{"compound": "2H-WS2", "space_group": "P63/mmc", "system": "O on S's site", "method": "HSE06", "remark": "shallow levels aren't counted", "stable charge state for all Fermi levels in the gap [e]": 0}